First-principles data

1. Cs4Mg2SnSi (space group No. 38): PET-OMat-S (machine-learned potential) (remark: without LO-TO splitting) ω_max(Γ) 332 cm-1
2. Ge, substitutional Ga atom neighboring Li in an interstitial position (Ga_Ge–Li_i): DFT-HSE06 total magnetization for charge state q = 0 0 μB
3. Sr3CaO4 (space group No. 221): DFT-HSE06 E_f -2.8 eV/atom
4. CsUF6 (space group No. 148): r2SCAN+U C15 -0.4 GPa
5. Sr2CoF6(100) surface (space group No. 14), outermost layer F, subsurface Sr, F and F, from the bulk band edges: DFT-HSE06 CBM depth below vacuum 0.9 eV
6. amorphous Sb30Se70: r2SCAN+rVV10 formation energy relative to the pure elements -0.103 eV/atom
7. Tl3SmHo2S6 (space group No. 12): r2SCAN+rVV10 shifted to the HSE06 gap (remark: 4f levels left out) calculated absorption onset relative to the band gap 1.05 eV, optical absorption edge at 10 μm⁻¹ (direct transitions only) 3.67 eV, direct contribution to the absorption coefficient at 589 nm 0.00 per μm, limiting efficiency of a 0.5-micrometre-thick solar cell based on the direct absorption spectrum 2.0 %
8. TaW2MoAs4 (space group Amm2): DFT-PBEsol lowest q = 0 optical phonon frequency ν_opt (minus sign if imaginary) 75.61 cm-1, electron-phonon interaction constant lambda 0.277, 300 K electron mean free path 7.587 nm